{"compound": "GdAu3Al7", "space_group": "R-3c", "method": "r2SCAN", "Gd 5d partial density of states at the Fermi level per eV per Gd atom": 0.29, "Gd 4f partial density of states at the Fermi level per eV per Gd atom": 0.029, "Au 5d partial density of states at the Fermi level per eV per Au atom": 0.036, "Al 3p partial density of states at the Fermi level per eV per Al atom": 0.15}
{"compound": "Y2Cu2Zn", "space_group": "Immm", "method": "r2SCAN", "Y 4d partial density of states at the Fermi level per eV per Y atom": 1.09, "Cu 3d partial density of states at the Fermi level per eV per Cu atom": 0.084, "Zn 3d partial density of states at the Fermi level per eV per Zn atom": 0.011}